{"compound": "LiNbO3-type NiTiO3", "method": "r2SCAN+U", "MFP above which phonons contribute half of κ_L at 300 K from the Boltzmann transport equation with r²SCAN+U [nm]": 42.6, "four-phonon contribution to the total scattering rate of heat-carrying phonons at 300 K (BTE, r2SCAN+U) [%]": 4.0}
{"compound": "MnAl2O4 spinel", "method": "r2SCAN+U", "MFP above which phonons contribute half of κ_L at 300 K from the Boltzmann transport equation with r²SCAN+U [nm]": 57.7, "four-phonon contribution to the total scattering rate of heat-carrying phonons at 300 K (BTE, r2SCAN+U) [%]": 2.7}